With r2SCAN meta-GGA, we obtain for La2GaSi [P21/m] a conventional cell volume of 216.5 Å³, a number of atoms in the cell of 8 and a volume per atom of 27.06 Å³.

Calculations on monoclinic Rb2(NH2)Cl [P21/m, No. 11] with r²SCAN+rVV10 yield a conventional cell volume of 257.9 Å³ and a number of formula units Z of 2.